Ga1 La1 Si1 in #109 by r²SCAN → field gradient Vzz (La) -1.75 ×10²¹ V/m², field gradient's asymmetry (La) 0.89, quadrupole coupling size (La) 8.73 MHz, highest NQR line (La) 1.71 MHz, field gradient Vzz (Ga) -3.30 ×10²¹ V/m², field gradient's asymmetry (Ga) 0.69
C1 Ta2 in #162 by r²SCAN → field gradient Vzz (Ta) -24.0 ×10²¹ V/m², field gradient's asymmetry (Ta) 0.76, quadrupole coupling size (Ta) 1837 MHz, highest NQR line (Ta) 369 MHz
NiIrAsO6 in P-31c by r2SCAN+U → field gradient Vzz (Ni) -0.71 ×10²¹ V/m², field gradient's asymmetry (Ni) 0.00, quadrupole coupling size (Ni) 2.76 MHz, highest NQR line (Ni) 1.38 MHz, field gradient Vzz (As) 2.74 ×10²¹ V/m², field gradient's asymmetry (As) 0.00
Cu1 Rb1 Te1 in #187 by r2SCAN+rVV10 → field gradient Vzz (Rb) -4.23 ×10²¹ V/m², field gradient's asymmetry (Rb) 0.00, quadrupole coupling size (Rb) 13.7 MHz, highest NQR line (Rb) 6.83 MHz, field gradient Vzz (Cu) 9.71 ×10²¹ V/m², field gradient's asymmetry (Cu) 0.00
Cr2 Li2 O6 Sn1 in #64 by r2SCAN+U → field gradient Vzz (Li) 0.126 ×10²¹ V/m², field gradient's asymmetry (Li) 0.17, quadrupole coupling size (Li) 0.121 MHz, highest NQR line (Li) 0.061 MHz, field gradient Vzz (Cr) 2.69 ×10²¹ V/m², field gradient's asymmetry (Cr) 0.50
B2 La1 Os1 Rh1 in #22 by r²SCAN → field gradient Vzz (Rh) 12.3 ×10²¹ V/m², field gradient's asymmetry (Rh) 0.28
Ca2CuF6 in P42/mnm by r2SCAN+U → field gradient Vzz (Ca) 2.86 ×10²¹ V/m², field gradient's asymmetry (Ca) 0.80, quadrupole coupling size (Ca) 2.82 MHz, highest NQR line (Ca) 0.564 MHz, field gradient Vzz (Cu) 30.6 ×10²¹ V/m², field gradient's asymmetry (Cu) 0.23
Cu3Mn2O8 in P-1 by r2SCAN+U → field gradient Vzz (Mn) 2.33 ×10²¹ V/m², field gradient's asymmetry (Mn) 0.46, quadrupole coupling size (Mn) 18.6 MHz, highest NQR line (Mn) 5.37 MHz
La5Co2Al3 in Cmcm by r²SCAN → field gradient Vzz (Co) 7.61 ×10²¹ V/m², field gradient's asymmetry (Co) 0.13, quadrupole coupling size (Co) 77.3 MHz, highest NQR line (Co) 16.5 MHz
RhPdAl in I4mm by r²SCAN → field gradient Vzz (Rh) 2.45 ×10²¹ V/m², field gradient's asymmetry (Rh) 0.00, field gradient Vzz (Pd) -0.61 ×10²¹ V/m², field gradient's asymmetry (Pd) 0.00, quadrupole coupling size (Pd) 9.80 MHz, highest NQR line (Pd) 2.94 MHz
Ag2 O1 in #72 by r²SCAN → field gradient Vzz (O) 1.81 ×10²¹ V/m², field gradient's asymmetry (O) 0.78, quadrupole coupling size (O) 1.12 MHz, highest NQR line (O) 0.308 MHz
C2 Co1 Yb1 in #38 by r²SCAN → field gradient Vzz (Co) 7.93 ×10²¹ V/m², field gradient's asymmetry (Co) 0.68, quadrupole coupling size (Co) 80.5 MHz, highest NQR line (Co) 16.4 MHz, field gradient Vzz (C) -2.82 ×10²¹ V/m², field gradient's asymmetry (C) 0.96
Ag1 N1 Ti1 Zr2 in #123 by r²SCAN → field gradient Vzz (Zr) -11.6 ×10²¹ V/m², field gradient's asymmetry (Zr) 0.11, quadrupole coupling size (Zr) 49.6 MHz, highest NQR line (Zr) 14.8 MHz, field gradient Vzz (Ti) -9.13 ×10²¹ V/m², field gradient's asymmetry (Ti) 0.00
Ca2RhAu in P4/mmm by r²SCAN → field gradient Vzz (Ca) -1.24 ×10²¹ V/m², field gradient's asymmetry (Ca) 0.30, quadrupole coupling size (Ca) 1.22 MHz, highest NQR line (Ca) 0.260 MHz, field gradient Vzz (Rh) -3.33 ×10²¹ V/m², field gradient's asymmetry (Rh) 0.00
Ca2 Ir2 Sb1 in #15 by r²SCAN → field gradient Vzz (Ca) 3.10 ×10²¹ V/m², field gradient's asymmetry (Ca) 0.98, quadrupole coupling size (Ca) 3.05 MHz, highest NQR line (Ca) 0.587 MHz, field gradient Vzz (Sb) 8.92 ×10²¹ V/m², field gradient's asymmetry (Sb) 0.81
As1 Bi2 Sc2 Sr2 in #139 by r2SCAN+rVV10 → field gradient Vzz (Sr) -6.49 ×10²¹ V/m², field gradient's asymmetry (Sr) 0.00, quadrupole coupling size (Sr) 47.9 MHz, highest NQR line (Sr) 7.98 MHz, field gradient Vzz (Sc) -8.78 ×10²¹ V/m², field gradient's asymmetry (Sc) 0.30